Calculated properties

Formula & Space group & Method & Result \\
\hline
tetragonal SZO & I4/mcm & rigid-ion Morse (force field) & conventional cell volume 282.4 Å³; number of atoms in the cell 20; volume per atom 14.12 Å³ \\
MnCoPdNi intermetallic & Pmm2 & PET-OMat-S (machine-learned potential) & conventional cell volume 50.99 Å³; number of formula units Z 1 \\